First-principles data

wurtz-stannite MgCu2SiSe4, vacancy on the Se sublattice, on the 2a site, fractional coordinates 0, 0.35, 0.89
functional: HSE06
remark: further charges may be stable
trap level E_t − E_v (2+/+): 0.15 eV
trap depth E_c − E_t (2+/+): 2.03 eV
trap level E_t − E_v (+/0): 0.28 eV
trap depth E_c − E_t (+/0): 1.90 eV